DFT results

At the r2SCAN meta-GGA level, Ti5VCo4 in P4/mmm, no. 123 shows a volumetric mass density of 6.38 g cm⁻³, a formation energy with respect to competing phases of 19 meV/atom, a cohesive energy Ec of 4.99 eV per atom and a D(EF) of 0.68 per eV per atom.

At the r2SCAN+U+rVV10 level, TiO(SeO4) in P4/n, no. 85 shows a volumetric mass density of 4.21 g cm⁻³ and a formation energy with respect to competing phases of 35 meV/atom.

According to r2SCAN+rVV10, melt-quenched amorphous ITO (In:Sn = 77:23) (remark: a learned potential made the glass) has a specific mass of 6.80 g cm⁻³.

At the r2SCAN meta-GGA level, Nb3N in C222_1, no. 20 shows a volumetric mass density of 8.11 g cm⁻³, a formation energy with respect to competing phases of 49 meV/atom, a cohesive energy Ec of 6.76 eV per atom and a D(EF) of 0.51 per eV per atom.

According to r2SCAN meta-GGA, Sr3Be3SbAs2H3 in R3, no. 146 has a volumetric mass density of 4.517 g cm⁻³, an average nearest-neighbor distance of 1.932 angstrom, a lattice parameter along the a axis of 7.063 angstrom, a lattice parameter c of 14.41 angstrom, an average nearest-neighbor distance around As (CN = 3) of 2.352 angstrom and an average nearest-neighbor distance around Sb (CN = 3) of 2.537 angstrom.

At the r2SCAN meta-GGA level, Y10BC in P2_1/m, no. 11 (2 + 2 superlattice) shows a volumetric mass density of 4.334 g cm⁻³, an average nearest-neighbor distance of 3.036 angstrom, a lattice parameter along the a axis of 12.86 angstrom, a b of 3.576 angstrom, a lattice parameter c of 15.74 angstrom and a β (conventional cell) of 105.2 degrees.

At the r2SCAN meta-GGA level, ordered Ba0.5Ca0.5Se in P6_3/mmc, no. 194 shows a volumetric mass density of 4.507 g cm⁻³, an average nearest-neighbor distance of 3.081 angstrom, a lattice parameter along the a axis of 4.383 angstrom, a lattice parameter c of 14.85 angstrom and an average nearest-neighbor distance at the 6-coordinate Se site of 3.143 angstrom.

According to rev-vdW-DF2, PrNdSb4 in C2/m, no. 12 has a volumetric mass density of 7.26 g cm⁻³, a formation energy with respect to competing phases of 0 meV/atom and a D(EF) of 0.28 per eV per atom.

At the r2SCAN+rVV10 level, GdScO3 in Pnma shows a volumetric mass density of 6.70 g cm⁻³, a formation energy with respect to competing phases of -20 meV/atom and a cohesive energy Ec of 7.27 eV per atom. As measured, it has a density of 6.638 g/cm³ (perovskite, from unit-cell volume).

According to r2SCAN meta-GGA, ordered AlSb0.5P0.5 in R3m, no. 160 has a volumetric mass density of 3.47 g cm⁻³, a formation energy with respect to competing phases of 93 meV/atom and a cohesive energy Ec of 3.69 eV per atom.

At the r2SCAN meta-GGA level, MgInSn2 in P4/mmm, no. 123 (remark: elastically unstable) shows a volumetric mass density of 6.23 g cm⁻³.

At the r2SCAN meta-GGA level, Na3Mg2SbS6 in C2/m, no. 12 shows a volumetric mass density of 2.99 g cm⁻³, a formation energy with respect to competing phases of -14 meV/atom and a cohesive energy Ec of 3.44 eV per atom.

At the r2SCAN+rVV10 level, NdScTe3 in Cmcm, no. 63 shows a volumetric mass density of 6.25 g cm⁻³ and a formation energy with respect to competing phases of -6 meV/atom.

According to r2SCAN+U, 6H-BaFeO3 has a volumetric mass density of 6.24 g cm⁻³. As measured, BaFeO3 (perovskite type) has a density of 6.303 g/cm³ (X-ray cell volume).

At the r2SCAN+rVV10 level, Cs2TlCuMn2Te4 in P4_2/nnm, no. 134 shows a volumetric mass density of 5.68 g cm⁻³, a formation energy with respect to competing phases of 144 meV/atom and a cohesive energy Ec of 3.14 eV per atom.

At the r2SCAN meta-GGA level, Zr2S3 in C2/m, no. 12 shows a volumetric mass density of 4.51 g cm⁻³, a formation energy with respect to competing phases of -12 meV/atom, a cohesive energy Ec of 5.92 eV per atom and a D(EF) of 0.47 per eV per atom. Experimentally, Zr2S3 (phase not stated) has a density of 4.29 g/cm³.

According to r2SCAN meta-GGA, BaPt2GeSi in P4/nmm, no. 129 has a volumetric mass density of 10.4 g cm⁻³.

At the r2SCAN meta-GGA level, EuCuIn4 in Cmcm, no. 63 shows a volumetric mass density of 7.96 g cm⁻³, a formation energy with respect to competing phases of -9 meV/atom, a cohesive energy Ec of 2.98 eV per atom and a D(EF) of 0.34 per eV per atom.

According to r2SCAN meta-GGA, EuNb2V2 in P21/c has a volumetric mass density of 6.86 g cm⁻³, a formation energy with respect to competing phases of 98 meV/atom, a cohesive energy Ec of 4.82 eV per atom and a D(EF) of 1.10 per eV per atom.

At the r2SCAN+rVV10 level, 4H-SnS2 in P63mc shows a volumetric mass density of 4.38 g cm⁻³, a formation energy with respect to competing phases of -86 meV/atom and a cohesive energy Ec of 3.73 eV per atom. Experimentally, SnS2 (P-3m1) has a density of 4.3 g/cm³ and a cohesive energy of 3.49 eV per atom (heats of formation).

At the r2SCAN+U level, PbCoGeO4 in P2_1, no. 4 shows a volumetric mass density of 6.30 g cm⁻³ and a formation energy with respect to competing phases of 15 meV/atom.

According to r2SCAN+rVV10, TiO(CO3) in P2_12_12_1, no. 19 has a volumetric mass density of 3.05 g cm⁻³, a formation energy with respect to competing phases of 59 meV/atom and a cohesive energy Ec of 6.33 eV per atom.

At the r2SCAN meta-GGA level, UNiGa in P-62m, no. 189 shows a volumetric mass density of 11.7 g cm⁻³. In experiments on UNiGa (P-62m), the density is 11.6 g/cm³ (300 K).

According to r2SCAN meta-GGA, ScAgAs2 in P4/nmm, no. 129 has a volumetric mass density of 6.71 g cm⁻³.

According to r2SCAN meta-GGA, SrAlF6 in R-3m, no. 166 has a volumetric mass density of 3.94 g cm⁻³.

According to r2SCAN meta-GGA, CaPdF6 in R-3m, no. 166 (remark: elastically unstable) has a volumetric mass density of 4.43 g cm⁻³. Experiment gives CaPdF6 (LiSbF6 type, R-3) a density of 3.81 g/cm³ (X-ray).

At the r2SCAN+rVV10 level, GeIBr in P-3m1, no. 164 (2 + 2 superlattice) shows a volumetric mass density of 4.797 g cm⁻³, an average nearest-neighbor distance of 2.881 angstrom, a lattice parameter along the a axis of 4.119 angstrom, a lattice parameter c of 13.17 angstrom, an average nearest-neighbor distance around I (CN = 3) of 2.987 angstrom and an average nearest-neighbor distance around Br (CN = 3) of 2.829 angstrom.

At the r2SCAN+rVV10 level, melt-quenched amorphous indium gallium silicon oxide (In0.57Ga0.33Si0.1O1.55) (remark: a learned potential made the glass) shows a specific mass of 5.92 g cm⁻³.

According to r2SCAN+rVV10, amorphous Y39Hf31Zr30 oxynitride with 29% N (remark: a learned potential made the glass) has a specific mass of 6.71 g cm⁻³.

According to r2SCAN meta-GGA, Ca3La2MgTa2O12 in P1 has a volumetric mass density of 6.22 g cm⁻³, a formation energy with respect to competing phases of 16 meV/atom and a cohesive energy Ec of 6.70 eV per atom.

According to r2SCAN+rVV10, melt-quenched amorphous lanthanum hafnium tantalum oxide (La0.36Hf0.35Ta0.29O1.965) (remark: a learned potential made the glass) has a gravimetric density of 7.746 g cm⁻³, a Young's modulus (Y) of 95.346 GPa, a ⟨CN_cation⟩ of 6.424, a mean bond length ⟨d⟩ of 2.233 angstrom and an energy of formation of -3.552 eV per atom.

At the r2SCAN+rVV10 level, In2PbGeTe2 in Cm shows a volumetric mass density of 6.147 g cm⁻³, an average nearest-neighbor distance of 2.750 angstrom, an average nearest-neighbor distance around Ge (CN = 4) of 2.677 angstrom and an average nearest-neighbor distance around Pb (CN = 4) of 2.740 angstrom.